When monoclinic LaMg11In in C2/m, No. 12 is calculated with r2SCAN, the ε2 at 3 eV excluding the intraband (Drude) term is 8.1 and the ε2 at 5 eV excluding the intraband (Drude) term is 1.6.
When Cr2Pt6B in Fm-3m is calculated with r2SCAN, the ε2 at 3 eV excluding the intraband (Drude) term is 14 and the ε2 at 5 eV excluding the intraband (Drude) term is 8.2.